First-principles data

r2SCAN+rVV10 predicts that SiCCl3F3 in C2/m has a conduction-band effective mass along b of 1.4 m0, a me* (26° from [001]) of 2.4 m0 and a me* at 2° from [101] of 14 m0.
DFT-r2SCAN predicts that Li2PbCeSe4 in P2/m has a conduction-band effective mass along b of 6.9 m0.
r2SCAN+rVV10 gives YCl3 in P-31c an electron eff. mass (ab plane) of 2.0 m0 and a conduction-band effective mass along c of 6.1 m0.
DFT-r2SCAN predicts that SrSc2Si3O10 in P21/m has a conduction-band effective mass along b of 15 m0 and a mn* at 10° to the bc-plane normal of 33 m0.
DFT-r2SCAN gives Ra2CuO6H6 in P2_1/c an effective electron mass at 15° to the ab-plane normal of 8.2 m0, a conduction-band effective mass along b of 12 m0 and an electron effective mass in a direction tilted 15 degrees from the a axis of 36 m0.
r2SCAN+rVV10 gives 2H-LaBr2 in P63/mmc an electron eff. mass (ab plane) of 2.1 m0.
r2SCAN+rVV10 predicts that In3BiS6 in P2_1/m has a conduction-band effective mass along b of 0.38 m0, an electron effective mass in a direction tilted 3 degrees from the a axis of 0.55 m0 and an effective electron mass at 3° to the ab-plane normal of 0.93 m0.
DFT-r2SCAN gives V2KSbO8 in C2/m a conduction-band effective mass along b of 1.0 m0 and an effective mass of electrons along the crystallographic a axis of 7.6 m0.